First-principles data

In5GaN6 (P3m1) by PET-MAD-S 1.6 (machine-learned potential) => cell volume V (Z = 1) 178.3 Å³, volume per atom 14.86 Å³
Cd₃Hg₃S₃Te₂Se (P31m) by PBE => volume of the unit cell (Z = 1) 362.7 Å³, volume per atom 30.22 Å³
hexagonal diamond silicon by PET-MAD-S 1.6 (machine-learned potential) => conventional cell volume 80.84 Å³, number of atoms in the cell 4, volume per atom 20.21 Å³
Zr₂N₂Se (P6₃/mmc) by r2SCAN => unit cell volume (Z = 2) 153.2 Å³, volume per atom 15.32 Å³
PbGeWO₅ (C2/m) by r2SCAN => unit-cell volume (Z = 4) 562.6 Å³, volume per atom 17.58 Å³
KYCu₂P₂ (P3̄m1) by r2SCAN => unit cell volume 120.4 Å³, number of formula units Z 1
SiS₄ (I4₁/amd) by r2SCAN+rVV10 => volume of the conventional unit cell 510.8 Å³, number of atoms in the cell 20
Sn₃S₅Se (P3m1) by r2SCAN+rVV10 => volume of the conventional unit cell 211.8 Å³, number of formula units Z 1
Sc₄As₃Te (Pm3̄m) by r2SCAN+rVV10 => unit cell volume 171.9 Å³, number of atoms in the cell 8
K2NiF4-type calcium orthogermanate by MACE-MPA-0 (machine-learned potential) => unit cell volume 169.8 Å³, number of atoms in the cell 14
ordered LaInTe₀.₅Se₁.₅ (Pm) by r2SCAN => cell volume 222.9 Å³, number of atoms in the cell 8
Zr₂MoGe₂ (P4/mbm) by PET-OMAD-S (machine-learned potential) => conventional cell volume (Z = 2) 173.5 Å³, volume per atom 17.35 Å³
CeBe₂N₂ (I4/mmm) by r2SCAN => volume of the conventional unit cell 98.40 Å³, number of atoms in the cell 10
Re₃Pd₂ (P3̄m1) by BEEF-vdW => unit cell volume (5 atoms) 76.05 Å³, volume per atom 15.21 Å³
zinc oxide (P4/nmm) by PBEsol+D3(BJ) => cell volume 48.95 Å³, number of formula units Z 2
rock-salt InN (Fm-3m) by LDA => cell volume 97.35 Å³, number of formula units Z 4, volume per atom 12.17 Å³